Calculated properties

| Compound | Space group | Theory | Unit cell volume [Å³] | Number of atoms in the cell |
|---|---|---|---|---|
| orthorhombic MoRuNb<sub>2</sub> | Pmmm | DFT-PBEsol | 63.21 | 4 |
| Hf(CN2)2 | Pbcn | r2SCAN+rVV10 | 418.9 | 28 |